Calculated properties

ordered NiGa0.8Al0.2 [P4/mmm] by r2SCAN+rVV10 -> cell volume V (10 atoms) 117.7 Å³